Simulation summary

When Sc2AlN3 (space group I4/mmm) (+3% uniaxial strain along [001]) is calculated with TASK, the hole effective mass (harmonic mean over directions) is 0.357 m₀.
We ran PBEsol on T2-MgAl2C2 (at 4 GPa) and found that its hole effective mass (harmonic mean over directions) is 0.611 m₀.
When ordered Ba0.5Sr0.5TiO3 (space group I4mm) (-1% uniaxial strain along [100]) is calculated with PBE (remark: doubtful), the hole effective mass (harmonic mean over directions) is 1.155 m₀.
We ran GLLB-SC on ordered Ga0.25Al0.75N (space group I-42m) (remark: doubtful) and found that its hole effective mass (harmonic mean over directions) is 0.684 m₀.
We ran vdW-DF-C09 on indium phosphide (+1.5% biaxial strain in the (001) plane) and found that its hole effective mass (harmonic mean over directions) is 0.073 m₀, its strain energy is 3.033 meV per atom and its average of the two in-plane principal stresses (tension taken as positive) is 1.229 GPa. Experiment gives unstrained InP (F-43m) a hole mass of 0.4 m_e (298 K).
When Cd4Te3S (space group Cm) is calculated with PBEsol, the hole effective mass (harmonic mean over directions) is 0.147 m₀, the polycrystalline shear modulus in the Voigt-Reuss-Hill approximation is 14.06 GPa, the Hill-averaged Young's modulus is 38.18 GPa, the maximum zone-centre phonon frequency ω_max of the modelled cell is 247.0 cm^-1, the ΔH_mix relative to CdS (P63mc) and CdTe (P63mc) is 29.85 meV per atom and the Poisson's ratio from the Hill-averaged bulk and shear moduli is 0.357.
When BeZnSe2 (space group R3m) (+0.5% biaxial strain in the (0001) plane) is calculated with r²SCAN, the hole effective mass (harmonic mean over directions) is 0.365 m₀, the strain energy is 0.400 meV per atom and the average of the two in-plane principal stresses (tension taken as positive) is 0.754 GPa.
We ran PBEsol on HfSiC2 (space group R3m) (+1.2% biaxial strain in the (0001) plane) (remark: doubtful) and found that its hole effective mass (harmonic mean over directions) is 1.110 m₀.
We ran r²SCAN on gold(I) bromide (space group I41/amd) (at 2 GPa) and found that its hole effective mass (harmonic mean over directions) is 0.470 m₀.
We ran AM05 on In2GaN3 (space group Immm) (remark: doubtful: the gap is so narrow that the bands may be inverted) and found that its hole effective mass (harmonic mean over directions) is 0.635 m₀.
When ordered LiTa0.5Nb0.5O3 (space group Fm-3m) is calculated with PBE (remark: doubtful), the hole effective mass (harmonic mean over directions) is 1.625 m₀.
When ordered Mg0.5Hg0.5S (space group P-4m2) is calculated with PBE, the hole effective mass (harmonic mean over directions) is 0.351 m₀.
When NaCl-type calcium telluride is calculated with PBEsol, the hole effective mass (harmonic mean over directions) is 0.308 m₀.
When a free-standing 2D crystal of InBCO is calculated with PBE, the hole effective mass (harmonic mean over directions) is 0.382 m₀.
When ordered Ge0.125Si0.875C (space group P3m1) (+2% uniaxial strain along [0001]) is calculated with PBEsol, the hole effective mass (harmonic mean over directions) is 0.596 m₀, the strain energy is 6.628 meV per atom and the uniaxial stress (tension positive) is 10.05 GPa.
We ran PBE on YGaAl2O6 (space group R32) (R3 order with 75% unlike pairs) (remark: doubtful) and found that its hole effective mass (harmonic mean over directions) is 2.563 m₀.
We ran LDA on SnHfO3 (space group R-3) and found that its hole effective mass (harmonic mean over directions) is 0.540 m₀.
When a free-standing 2D crystal of SnCdSe2 (+1.5% uniaxial strain along a shortest lattice vector) is calculated with WC, the hole effective mass (harmonic mean over directions) is 0.673 m₀.
We ran PBE on NaLaHf2O6 (space group I-42m) and found that its hole effective mass (harmonic mean over directions) is 1.257 m₀.
We ran PBEsol+SOC on ordered Ga0.5Al0.5N (space group R3m) (at 1.5 GPa) and found that its hole effective mass (harmonic mean over directions) is 0.509 m₀.
When ordered Sc0.125Al0.875N (space group Cm) (+3% shear strain between [100] and [001]) is calculated with LDA (remark: doubtful), the hole effective mass (harmonic mean over directions) is 0.808 m₀.
When lithium oxide (space group Fm-3m) (at 10 GPa) is calculated with GLLB-SC, the hole effective mass (harmonic mean over directions) is 1.629 m₀.
We ran PBEsol on ZrPtGe (space group F-43m) and found that its hole effective mass (harmonic mean over directions) is 0.393 m₀, its polycrystalline shear modulus in the Voigt-Reuss-Hill approximation is 65.09 GPa, its Hill-averaged Young's modulus is 171.9 GPa, its elastic constant C11 is 224.8 GPa and its elastic constant C12 is 127.2 GPa.
When ordered Sn0.25Ge0.25Si0.5O2 (space group P-1) is calculated with LDA, the hole effective mass (harmonic mean over directions) is 1.345 m₀.
When calcium fluoride (space group Fm-3m) (-1% biaxial strain in the (111) plane) is calculated with PBEsol, the hole effective mass (harmonic mean over directions) is 1.885 m₀, the strain energy is 1.456 meV per atom and the average of the two in-plane principal stresses (tension taken as positive) is -1.374 GPa.
When NaN3 (space group R-3m) is calculated with AM05, the hole effective mass (harmonic mean over directions) is 2.380 m₀.
When InGa3Al3P7 (space group Cm) is calculated with rSCAN, the hole effective mass (harmonic mean over directions) is 0.316 m₀.
When BaPbSn2O6 (space group I-42m) is calculated with PBE+D3, the hole effective mass (harmonic mean over directions) is 1.560 m₀.
When TiSi2C3 (space group I-4m2) is calculated with PBE, the hole effective mass (harmonic mean over directions) is 0.721 m₀.
We ran PBEsol on ordered LuSc0.5In0.5N2 (space group R3m) and found that its hole effective mass (harmonic mean over directions) is 0.402 m₀.
When magnesium hafnate (space group R32) is calculated with PBEsol (remark: doubtful), the hole effective mass (harmonic mean over directions) is 1.110 m₀.
We ran mBJ on ordered Cd2Ge0.5Si0.5O4 (space group P3m1) and found that its hole effective mass (harmonic mean over directions) is 1.775 m₀.